## Li3Ag2Ge3 (#224), electron transport
HSE06 + spin-orbit coupling results
Seebeck coefficient (1e+18 cm⁻³ doping, 300 K): -22 uV/K
Seebeck coefficient (1e+19 cm⁻³ doping, 300 K): -22 uV/K
Seebeck coefficient (1e+20 cm⁻³ doping, 300 K): -23 uV/K
Seebeck coefficient (1e+21 cm⁻³ doping, 300 K): -15 uV/K